Calculated properties

According to r2SCAN, LiPd2In in I4/mmm, tetragonal has a hull distance of 0.0 meV per atom, an atomization energy per atom of 3.68 eV/atom, a DOS(EF) of 0.23 per eV per atom, a band value of the electronic specific heat coefficient of 2.12 mJ/(mol K²) and a ρ_calc of 8.96 g/cm³.